DFT results

At the r2SCAN+rVV10 level, MgCdSe2 (space group Pc) (at 300 K) shows a 50% thermal conductivity accumulation frequency of 30 cm⁻¹ and a 90% thermal conductivity accumulation frequency of 84 cm⁻¹.
According to DFT-r2SCAN, Ba2AgAu4Si3 (space group P-4m2) has an absorption cross section per particle volume (C_abs/V) for a small sphere immersed in water, 400 to 700 nm of 22 μm²/μm³ and an absorption cross section per particle volume (C_abs/V) for a small sphere immersed in water, 700 to 1350 nm of 7.3 μm²/μm³.
According to DFT-PBEsol, ZrAu5Sb (space group P4/mmm) has a DOS near E_F (about ±0.2 eV) of 0.531 states/eV per atom, a Hill-averaged shear modulus G_H of 26.28 GPa, an aggregate Young's modulus Y (VRH) of 73.52 GPa, an elastic stiffness constant C11 of 138.6 GPa, an elastic stiffness constant C12 of 110.1 GPa and an elastic stiffness constant C13 of 107.1 GPa.
According to r2SCAN shifted to the HSE06 gap, YCuGeSe3 (space group Cmcm) has a static refractive index n(0) of 3.20, an electronic contribution to the dielectric constant of 10.3, a 589 nm refractive index of 3.81, an optical anisotropy Δn in the long-wavelength limit of 0.350, a Δn at 589 nm of 0.807 and an energy at which direct absorption first reaches 1 per micrometre of 1.57 eV.